compound  symmetry  measured  theory  result
silver selenite (Ag2SeO3)  P3  Ag2SeO3 (P21/c): density 5.93 g/cm³ (298 K)  rev-vdW-DF2  density ρ 6.13 g/cc
TiTaN2  P-3m1  -  GGA-PBEsol  lowest zone-center optical phonon frequency (negative if imaginary) 194.4 cm^-1; basal-plane ρ_e-ph at 300 K 19.09 uOhm cm; phonon-limited resistivity along the c axis at 300 K 40.91 uOhm cm; λ_ep 0.504; electron mean free path at 300 K 4.287 nm